Ni5Al6 [Cmcm] / r²SCAN / density: 5.50 g/cm³ / energy above competing phases: 4 meV/atom / cohesive energy: 4.73 eV/atom / states at Fermi level: 0.32 per eV per atom
CoRh2Pb3 [Pmma] / r²SCAN / density: 11.99 g/cm³ / energy above competing phases: 146 meV/atom / cohesive energy: 3.98 eV/atom / states at Fermi level: 0.40 per eV per atom